- AgNa3S2 in Ibam, hole transport: HSE06+SOC Seebeck coefficient at 600 K (doping 1e+18 per cm³) 728 μV/K, Seebeck coefficient at 600 K (doping 1e+19 per cm³) 530 μV/K, Seebeck coefficient at 600 K (doping 1e+20 per cm³) 333 μV/K, Seebeck coefficient at 600 K (doping 1e+21 per cm³) 151 μV/K
- VAg5O4F2 in Amm2, electron carriers: HSE06+SOC Seebeck coefficient at 600 K (doping 1e+18 per cm³) -617 μV/K, Seebeck coefficient at 600 K (doping 1e+19 per cm³) -420 μV/K, Seebeck coefficient at 600 K (doping 1e+20 per cm³) -226 μV/K, Seebeck coefficient at 600 K (doping 1e+21 per cm³) -68 μV/K